DFT results

- BiSbS<sub>3</sub> in Pnma, orthorhombic: r2SCAN+rVV10 size of the Sb NMR quadrupolar coupling C<sub>Q</sub> 297 MHz, highest nuclear quadrupole resonance frequency of antimony 89.2 MHz
- LaCuGa<sub>11</sub> in C2/m, monoclinic: r2SCAN size of the Cu NMR quadrupolar coupling C<sub>Q</sub> 3.55 MHz, highest nuclear quadrupole resonance frequency of copper 1.78 MHz
- Ba<sub>3</sub>LuYS<sub>6</sub> in R-3c, rhombohedral: r2SCAN+rVV10 size of the Lu NMR quadrupolar coupling C<sub>Q</sub> 502 MHz, highest nuclear quadrupole resonance frequency of lutetium 108 MHz, V<sub>zz</sub> at the Y nucleus -8.38 ×10²¹ V/m², asymmetry parameter η of the Y EFG tensor 0.00, V<sub>zz</sub> at the S nucleus -1.39 ×10²¹ V/m², asymmetry parameter η of the S EFG tensor 0.89
- NiRuPt<sub>6</sub> in C2/m, monoclinic: r2SCAN size of the Ru NMR quadrupolar coupling C<sub>Q</sub> 25.6 MHz, highest nuclear quadrupole resonance frequency of ruthenium 7.63 MHz
- LaMg<sub>4</sub>Cu in Pmma, orthorhombic: r2SCAN size of the Cu NMR quadrupolar coupling C<sub>Q</sub> 8.96 MHz, highest nuclear quadrupole resonance frequency of copper 4.51 MHz
- Hf<sub>2</sub>MoZn in P4/mmm, tetragonal: r2SCAN size of the Mo NMR quadrupolar coupling C<sub>Q</sub> 5.28 MHz, highest nuclear quadrupole resonance frequency of molybdenum 1.58 MHz, V<sub>zz</sub> at the Zn nucleus -2.12 ×10²¹ V/m², asymmetry parameter η of the Zn EFG tensor 0.00, size of the Zn NMR quadrupolar coupling C<sub>Q</sub> 6.26 MHz, highest nuclear quadrupole resonance frequency of zinc 1.88 MHz
- ZnC<sub>4</sub>N<sub>2</sub>H<sub>4</sub>I<sub>2</sub> in P2<sub>1</sub>/m, monoclinic: r2SCAN+rVV10 size of the N NMR quadrupolar coupling C<sub>Q</sub> 3.44 MHz, highest nuclear quadrupole resonance frequency of nitrogen 2.90 MHz
- Sc<sub>8</sub>PdZn<sub>2</sub> in C2/m, monoclinic: r2SCAN size of the Zn NMR quadrupolar coupling C<sub>Q</sub> 12.5 MHz, highest nuclear quadrupole resonance frequency of zinc 3.69 MHz
- CaMgCuGa in C2/m, monoclinic: r2SCAN size of the Mg NMR quadrupolar coupling C<sub>Q</sub> 3.30 MHz, highest nuclear quadrupole resonance frequency of magnesium 0.971 MHz, V<sub>zz</sub> at the Cu nucleus 5.29 ×10²¹ V/m², asymmetry parameter η of the Cu EFG tensor 0.08, size of the Cu NMR quadrupolar coupling C<sub>Q</sub> 28.1 MHz, highest nuclear quadrupole resonance frequency of copper 14.1 MHz
- BaAg<sub>2</sub>CrS<sub>4</sub> in I222, orthorhombic: r2SCAN size of the S NMR quadrupolar coupling C<sub>Q</sub> 10.2 MHz, highest nuclear quadrupole resonance frequency of sulfur 5.15 MHz
- TiNbPd<sub>2</sub> in Pmmm, orthorhombic: r2SCAN size of the Nb NMR quadrupolar coupling C<sub>Q</sub> 12.5 MHz, highest nuclear quadrupole resonance frequency of niobium 2.06 MHz, V<sub>zz</sub> at the Pd nucleus -0.76 ×10²¹ V/m², asymmetry parameter η of the Pd EFG tensor 0.25, size of the Pd NMR quadrupolar coupling C<sub>Q</sub> 12.1 MHz, highest nuclear quadrupole resonance frequency of palladium 3.60 MHz
- Zr2Mn in P-3m1: r2SCAN size of the Mn NMR quadrupolar coupling C<sub>Q</sub> 25.4 MHz, highest nuclear quadrupole resonance frequency of manganese 7.62 MHz
- BaNd<sub>2</sub>In<sub>2</sub>O<sub>7</sub> in P4<sub>2</sub>/mnm, tetragonal: r2SCAN size of the In NMR quadrupolar coupling C<sub>Q</sub> 89.6 MHz, highest nuclear quadrupole resonance frequency of indium 14.7 MHz
- HfNbB<sub>2</sub> in Amm2, orthorhombic: r2SCAN size of the Nb NMR quadrupolar coupling C<sub>Q</sub> 39.5 MHz, highest nuclear quadrupole resonance frequency of niobium 6.56 MHz
- La<sub>2</sub>AsSe in I4<sub>1</sub>/amd, tetragonal: r2SCAN+rVV10 size of the As NMR quadrupolar coupling C<sub>Q</sub> 12.8 MHz, highest nuclear quadrupole resonance frequency of arsenic 6.38 MHz, V<sub>zz</sub> at the Se nucleus 1.47 ×10²¹ V/m², asymmetry parameter η of the Se EFG tensor 0.00
- Sr<sub>2</sub>EuCu<sub>2</sub>NbO<sub>8</sub> in I4/mcm, tetragonal: r2SCAN+U size of the Cu NMR quadrupolar coupling C<sub>Q</sub> 64.0 MHz, highest nuclear quadrupole resonance frequency of copper 32.0 MHz, V<sub>zz</sub> at the Nb nucleus -10.4 ×10²¹ V/m², asymmetry parameter η of the Nb EFG tensor 0.00, size of the Nb NMR quadrupolar coupling C<sub>Q</sub> 80.3 MHz, highest nuclear quadrupole resonance frequency of niobium 13.4 MHz